DFT results

Crystal & Symmetry & Theory & Formation energy from the elements [eV per atom] \\
\hline
HfFeSb & Pnma & r2SCAN meta-GGA & -0.30 \\
Pd$_8$Cu$_2$Ge (palladium copper germanide) & C2/m & r2SCAN meta-GGA & -0.18 \\
Sr$_8$Bi$_5$As (strontium bismuth arsenide) & I-4 & DFT (PBEsol) & -0.95 \\
MnCu2Zn & Pmn21 & r2SCAN meta-GGA & -0.07 \\